crystal; space group; system; theory; remark; result
CuAuGa2S4; I-4; -; HSE06 + spin-orbit coupling; -; σ/τ at zero doping and T = 900 K 0.00034 ×10¹⁸ per Ω m s
triclinic KGaBr6; No. 1; -; HSE; -; computed bandgap 3.33 eV
tetragonal Sr2CuRuO6; No. 87; -; r2SCAN+U; -; "optical reflectivity R at 450 nm 29 %; optical reflectivity R at 550 nm 30 %; optical reflectivity R at 633 nm 27 %; optical reflectivity R at 650 nm 28 %"
Ag2NpO2(PO4)2; C2/m; -; r2SCAN shifted to the HSE06 gap; -; "computed offset of the absorption onset above the band gap 0.61 eV; direct absorption edge (α = 10 μm⁻¹) 3.46 eV; α_dir(589 nm) 0.00 per μm; ideal solar conversion efficiency of a 0.5 micron thick PV cell without phonon-assisted absorption 4.2 %"
Cs4USe5; I4; -; r2SCAN+rVV10 shifted to the HSE06 gap; -; "refractive index perpendicular to the c axis at 589 nm 2.77; nc(589 nm) 2.37"
Pt(111) on BaF2(111) (fluorite structure); -; -; r2SCAN+rVV10; this method failed a lab check: a work of adhesion's change between two substrates; "work of separation 0.590 J/m2; W_adh (upper limit 2 × metal surface energy) 0.594 J/m2; θc 136 deg"
monoclinic CuGaTeS; No. 9; -; r²SCAN; -; magnetization M 0.00 μB per atom
orthorhombic KCa4(BO3)3; No. 40; substitutional beryllium impurity at the boron site, site 4b at 0.25 0.33 0.82, in the growth that favours it most; r2SCAN with HSE06 band edges; -; "formation energy in the +1 charge state with the Fermi level at the valence band maximum 0.91 eV; formation energy in the 0 charge state with the Fermi level at the valence band maximum 1.82 eV; formation energy in the -1 charge state with the Fermi level at the valence band maximum 2.77 eV"
δ′-strontium metasilicate; -; negative charge carriers (e⁻); HSE06 + spin-orbit coupling; -; "Seebeck coefficient (1e+18 cm⁻³ doping, 600 K) -476 μV K⁻¹; Seebeck coefficient (1e+19 cm⁻³ doping, 600 K) -281 μV K⁻¹; Seebeck coefficient (1e+20 cm⁻³ doping, 600 K) -113 μV K⁻¹"
tetragonal Sc2CrZnC; No. 123; -; r²SCAN; -; magnetization M 0.45 μB per atom
hexagonal CaRh3B2; No. 191; -; r²SCAN; -; "width of the hyperbolic region 0.00 eV; ⟨ε2^inter⟩ (800–2500 nm) 24"
monoclinic CuAlSi2As4; No. 7; -; HSE; -; computed bandgap 1.43 eV